DFT results

tetragonal GeLiRu (No. 129) was studied in DFT (r2SCAN), where its ρ_calc equals 6.05 g/cm^3, its cohesion energy equals 4.17 eV per atom and its Fermi-level density of states equals 0.48 per eV per atom.

Within DFT (r2SCAN), SrEuPI (C2/m) is found to have a ρ_calc of 4.93 g/cm^3, an E_hull (compound itself excluded from the hull) of 6 meV per atom, a cohesion energy of 3.82 eV per atom and a Fermi-level density of states of 0.16 per eV per atom.

Within DFT (PBEsol), tetragonal HfN2Sc (No. 123) (superlattice with 1/1 periodicity) is found to have a ρ_calc of 9.311 g/cm^3, an average nearest-neighbor distance ⟨dNN⟩ of 2.234 angstrom, a lattice constant a of 3.168 angstrom, a cell length c of 4.468 angstrom, an average distance between Hf and its 6 nearest neighbours of 2.238 angstrom and an average distance between Sc and its 6 nearest neighbours of 2.238 angstrom.

Within r2SCAN+U, monoclinic Mo2O5 (molybdenum pentoxide) (No. 12) is found to have a ρ_calc of 4.34 g/cm^3 and an E_hull (compound itself excluded from the hull) of 92 meV per atom.

monoclinic Li2NiF4 (lithium tetrafluoronickelate(II)) (No. 3) was studied in DFT (r2SCAN), where its ρ_calc equals 3.57 g/cm^3, its E_hull (compound itself excluded from the hull) equals 39 meV per atom and its cohesion energy equals 4.36 eV per atom. In the lab, Li2NiF4 (inverse spinel, Fd-3m) shows a density of 3.44 g/cm³.

Within r2SCAN+U, monoclinic Ce3Cs5F18Na4 (No. 8) is found to have a ρ_calc of 4.35 g/cm^3 and an E_hull (compound itself excluded from the hull) of 39 meV per atom.

orthorhombic Co2C (dicobalt carbide) (No. 58) was studied in DFT (r2SCAN), where its ρ_calc equals 7.98 g/cm^3, its E_hull (compound itself excluded from the hull) equals 251 meV per atom, its cohesion energy equals 5.44 eV per atom and its Fermi-level density of states equals 0.46 per eV per atom. Experimentally, it has a density of 7.76 g/cm³.

Within DFT (r2SCAN), Rb2Au3 (R-3m) is found to have a ρ_calc of 8.56 g/cm^3, a cohesion energy of 2.64 eV per atom and a Fermi-level density of states of 0.289 per eV per atom.